DFT results

| formula | space group | case | method | remark | result | measured |
|---|---|---|---|---|---|---|
| tetragonal NbLuSi | P4/nmm | - | DFT-r2SCAN | - | volume 19.7 Å³ per atom | - |
| ZrZnGe | P4/nmm | - | DFT-r2SCAN | - | absorption of a small sphere in water (400 to 700 nm) 11 μm²/μm³; absorption of a small sphere in water (700 to 1350 nm) 5.3 μm²/μm³ | - |
| trigonal Al$_{2}$Ta$_{3}$Zr$_{3}$C$_{4}$ | P3m1 | germanium at the aluminum position (GeAl) (next to 6 Al, 3 Ta and 3 Zr), 1 in 6 | DFT-PBEsol | - | substitution energy -0.50 eV | - |
| ScMnAl | Imma | - | DFT-r2SCAN | - | computed band gap 0.00 eV | - |
| La3PdGa10 | Pmmm | - | DFT-r2SCAN | - | permittivity at 633 nm (ε1) 0.15; permittivity at 633 nm (ε2) 23 | - |
| monoclinic iridium ditelluride | C2 | - | r²SCAN+rVV10 | - | states at Fermi level with spin-orbit coupling 0.26 per eV per atom | - |
| hexagonal CoRa$_{3}$N$_{3}$ | P6$_{3}$/m | - | DFT-r2SCAN | - | net magnetic moment 0.00 μB per atom | - |
| orthorhombic Au$_{2}$RhTa | Pmma | - | DFT-r2SCAN | - | elastic constant (C44) 69.9 GPa; elastic constant (C55) 34.0 GPa; elastic constant (C66) 56.5 GPa | - |
| L12 Rh$_{3}$Ti | - | +3.6% shear strain between [110] and [001] | LAK | - | density of states within about 0.2 eV of the Fermi level 0.887 states/eV per atom; mean Fermi velocity 4.114 10⁵ m/s; energy relative to the unstrained cell 9.248 meV/atom; shear stress 5.655 GPa | - |
| Sr5Cd3 | I4/mcm | - | DFT-r2SCAN | - | largest spin moment within a sphere 0.24 μB | - |
| monoclinic phosphoric acid | Cm | at 4 GPa | HSE06+D3 | - | longest distance from H to its first shell of neighbours 0.986 Å; change in volume -15.39 % | - |
| monoclinic ZnCu$_{2}$SiO$_{4}$ | C2/m | sulfur at the oxygen position (SO) (4-fold site), 1 in 16 | AM05 | doubtful: it includes the strain energy of another functional's geometry | substitution energy 3.55 eV | - |
| cubic GaAu$_{3}$Ca | Pa-3 | dilute limit of Ta doping | DFT-r2SCAN | it replaces Ga; with a chemical potential of -0.59 eV for the replaced atom | heat of solution from its element 0.98 eV | - |
| monoclinic Ga$_{2}$ZnMgBaN$_{4}$ | P2/m | - | DFT (LDA) | - | bulk modulus 144 GPa | - |
| Sr6(BP4O16)(PO4) | I-4c2 | at 300 K | DFT-r2SCAN | - | lattice thermal conductivity 0.76 W/(m K); isotopically pure lattice thermal conductivity 0.76 W/(m K); lattice thermal conductivity in 100 nm grains 0.74 W/(m K); lattice thermal diffusivity 0.39 mm²/s; isochoric heat capacity 1.96 MJ/(m³ K) | - |
| hexagonal lithium borohydride | - | - | DFT-HSE06 | - | computed least direct gap 8.49 eV; computed band gap with spin-orbit coupling 8.13 eV | - |
| cubic Bi$_{2}$Mg$_{6}$AsN | Fm-3m | p-type conduction | r²SCAN + spin-orbit coupling | The undoped crystal's own electrons and holes change the coefficient by 10 μV/K or more up to 10¹⁸ per cm³ at 600 K and up to 10¹⁹ at 900 K, and the second set's often at heavier doping and lower temperature too. Those values, of which some even have their sign reversed, hang on the gap, and on giving electrons and holes the same relaxation time. r2SCAN usually makes a gap too narrow. HSE06 gives these bands a gap of 0.39 eV | Seebeck coefficient at 900 K (doping 1e+18 per cm³) -68 μV/K; Seebeck coefficient at 900 K (doping 1e+19 per cm³) 313 μV/K; Seebeck coefficient at 900 K (doping 1e+20 per cm³) 219 μV/K; Seebeck coefficient at 900 K (doping 1e+21 per cm³) 120 μV/K | - |
| monoclinic VSc$_{2}$CoN$_{4}$ | P2$_{1}$/c | - | DFT-r2SCAN | - | largest atomic moment 1.22 μB; magnetisation 0.00 T; size of the spin polarisation at Fermi level 0.00 %; lead of parallel spins over the best other order -11 meV per magnetic atom | - |
| chalcopyrite AgGaS2 | I-42d | - | mBEEF | - | computed band gap 1.65 eV | band gap = 2.7 eV (300 K, thermal gap) |
| NaCl-type rubidium hydride | - | rubidium vacancy defect (VRb), in equilibrium with the phases into which the crystal would decompose | r²SCAN+rVV10 with HSE06 band edges | further charges may be stable | formation energy with Fermi level at valence band top (charge +1) 0.07 eV; formation energy with Fermi level at valence band top (charge -1) 3.91 eV | - |
| triclinic Nb$_{3}$Y$_{11}$O$_{24}$ | P1 | - | DFT-r2SCAN | signs depend on the cell's orientation | piezoelectric strain coefficient (d31) 1.2 pC/N; piezoelectric strain coefficient (d32) -1.0 pC/N; piezoelectric strain coefficient (d33) 2.9 pC/N; piezoelectric strain coefficient (d34) 14.1 pC/N; piezoelectric strain coefficient (d35) -2.3 pC/N; piezoelectric strain coefficient (d36) -4.8 pC/N | - |
| tetragonal MoNb$_{7}$W$_{4}$ | I4/mmm | on the lattice of Ta4Nb7Mo | DFT-PBEsol | - | mean distance to the nearest neighbour 2.814 Å; mean distance from the W site to its 8 nearest neighbours 2.816 Å | - |
| Fe2AsN | P4/mmm | - | DFT-r2SCAN | - | largest atomic moment 2.59 μB; magnetisation 0.00 T; size of the spin polarisation at Fermi level 0.00 %; lead of parallel spins over the best other order -150 meV per magnetic atom | - |
| tetragonal AuPt$_{5}$ | P4/mmm | - | DFT-r2SCAN | - | bulk modulus 242 GPa | - |
| orthorhombic In$_{2}$MnBr$_{4}$ | Fddd | - | DFT-HSE06 | - | sizes of the largest moments within atomic spheres (Mn) 4.41 μB | - |
| hexagonal PuClF | P-6m2 | - | DFT-r2SCAN | - | net magnetic moment 0.00 μB per atom | - |
| CdScPuO6 | P-31c | - | DFT-r2SCAN | - | volume 13.4 Å³ per atom | - |
| zinc-blende AlSb(110)/tetragonal InGaSb$_{2}$(112) [zincblende (110)] heterointerface | - | - | r²SCAN+rVV10 with HSE06 band edges | - | valence offset (film less substrate) -0.621 eV; conduction offset (film less substrate) 0.821 eV | - |
| trigonal In$_{3}$La$_{9}$O$_{2}$ | P-3m1 | - | DFT-r2SCAN | - | log moment slope with log volume 3.22; hydrostatic bulk modulus 50.8 GPa | - |
| HZO | Pc | aluminum–scandium complex (AlHf–ScHf), an ordered alloy | DFT-r2SCAN | the host may rearrange around Al_Hf–Sc_Hf(0) | transition level above valence band (0/-2) 0.73 eV | - |
| rhombohedral Sn$_{6}$CuNi | R-3 | - | DFT (LDA) | doubtful | density of states within about 0.2 eV of the Fermi level 0.371 states/eV per atom | - |
| double perovskite CaSr$_{2}$TeO$_{6}$(10-1) surface | - | O termination above O, from the bulk band edges | DFT-r2SCAN | - | surface electron affinity 1.99 eV | - |